{"compound": "strontium fluorosilicate", "space_group": "R-3m", "method": "r²SCAN+rVV10", "unit cell volume (hexagonal axes, 24 atoms) [Å³]": 274.1}
{"compound": "KLiAuAs", "space_group": "R3m", "method": "DFT-r2SCAN", "unit cell volume (hexagonal axes, 12 atoms) [Å³]": 301.6}
{"compound": "LaZnGa2", "space_group": "P4/mmm", "method": "DFT-PBEsol", "unit cell volume (4 atoms) [Å³]": 84.30}
{"compound": "GaSbSSe2", "space_group": "P3m1", "method": "DFT (LDA)", "unit cell volume (Z = 1) [Å³]": 111.0}
{"compound": "Ba4LaO5", "space_group": "I4", "method": "DFT-r2SCAN", "unit cell volume [Å³]": 405.8, "number of formula units Z": 2}
{"compound": "K3Sc2PuS6", "space_group": "C2/m", "method": "DFT-r2SCAN", "unit cell volume (24 atoms) [Å³]": 587.0, "volume per atom [Å³]": 24.46}
{"compound": "Ho4OsCu3", "space_group": "Cmmm", "method": "DFT-r2SCAN", "unit cell volume [Å³]": 320.0, "number of formula units Z": 2, "volume per atom [Å³]": 20.00}
{"compound": "CaPt5", "space_group": "P6/mmm", "method": "DFT-r2SCAN", "unit cell volume (Z = 1) [Å³]": 108.8, "volume per atom [Å³]": 18.13}
{"compound": "C22H16N2", "space_group": "P-1", "method": "r²SCAN+rVV10", "unit cell volume [Å³]": 394.8, "number of atoms in the cell": 40, "volume per atom [Å³]": 9.870}
{"compound": "Cs2Te", "space_group": "Pnma", "method": "DFT-r2SCAN", "unit cell volume (12 atoms) [Å³]": 638.5}
{"compound": "Heusler TaRu2Al", "method": "DFT-r2SCAN", "unit cell volume (Z = 4) [Å³]": 232.2}
{"compound": "La4YGa5", "space_group": "P4/mmm", "method": "DFT-r2SCAN", "unit cell volume (Z = 1) [Å³]": 259.4}
{"compound": "L12 Fe3Al", "space_group": "Pm-3m", "method": "DFT-PBEsol", "unit cell volume (4 atoms) [Å³]": 47.19}
{"compound": "germanium(IV) nitride", "space_group": "I-43d", "method": "DFT-PBEsol", "unit cell volume (Z = 4) [Å³]": 316.1}
{"compound": "Cs2MgPbTe4", "space_group": "I-42m", "method": "LDA+SOC", "unit cell volume (16 atoms) [Å³]": 578.5}
{"compound": "LiCoS2", "space_group": "P-3m1", "method": "DFT-r2SCAN", "unit cell volume [Å³]": 56.72, "number of atoms in the cell": 4}
{"compound": "Mo4InC2As", "space_group": "P-6m2", "method": "PET-OMAD-S (machine-learned potential)", "unit cell volume (8 atoms) [Å³]": 110.3, "volume per atom [Å³]": 13.79}
{"compound": "bcc elemental tin", "method": "DFT-r2SCAN", "remark": "doubtful", "unit cell volume (2 atoms) [Å³]": 53.76, "volume per atom [Å³]": 26.88}
{"compound": "ZrTi2Ni3Si3", "space_group": "P3m1", "method": "DFT-PBEsol", "unit cell volume [Å³]": 131.9, "number of formula units Z": 1}
{"compound": "HfTi3N2", "space_group": "P4mm", "method": "r²SCAN+SOC", "unit cell volume [Å³]": 78.10, "number of formula units Z": 1, "volume per atom [Å³]": 13.02}
{"compound": "IrCo2", "space_group": "C2/c", "method": "MACE-MPA-0 (machine-learned potential)", "unit cell volume [Å³]": 146.3, "number of atoms in the cell": 12}
{"compound": "LaPd2ZnAl", "space_group": "P4/nmm", "method": "DFT-r2SCAN", "unit cell volume (10 atoms) [Å³]": 195.8}
{"compound": "Y6Mg23Pt", "space_group": "Fm-3m", "method": "DFT-r2SCAN", "unit cell volume (Z = 4) [Å³]": 2935, "volume per atom [Å³]": 24.46}
{"compound": "BaSrHgF6", "space_group": "P3m1", "method": "DFT-r2SCAN", "unit cell volume [Å³]": 150.2, "number of atoms in the cell": 9, "volume per atom [Å³]": 16.69}
{"compound": "LaYW2N6", "space_group": "Amm2", "method": "DFT-PBEsol", "unit cell volume [Å³]": 283.0, "number of atoms in the cell": 20}
{"compound": "Ba2HgF6", "space_group": "P21/c", "method": "DFT-r2SCAN", "unit cell volume [Å³]": 678.6, "number of formula units Z": 4}
{"compound": "Ti2Cd", "space_group": "I4/mmm", "method": "TPSS", "unit cell volume [Å³]": 107.9, "number of atoms in the cell": 6}
{"compound": "Sr4AgO4(O2)", "space_group": "C2/c", "method": "DFT-r2SCAN", "unit cell volume [Å³]": 680.2, "number of formula units Z": 4}
{"compound": "InGa4N5", "space_group": "I-4", "method": "DFT-PBEsol", "unit cell volume [Å³]": 242.0, "number of formula units Z": 2}
{"compound": "MgZn2HgSeTe3", "space_group": "Pm", "method": "DFT-PBEsol", "unit cell volume [Å³]": 233.5, "number of formula units Z": 1}
{"compound": "Rb2BeMnS4", "space_group": "Fddd", "method": "r²SCAN+rVV10", "unit cell volume [Å³]": 1633, "number of formula units Z": 8, "volume per atom [Å³]": 25.52}
{"compound": "BeZnCdS2Se", "space_group": "P21", "method": "DFT-HSE06", "unit cell volume (Z = 2) [Å³]": 243.4}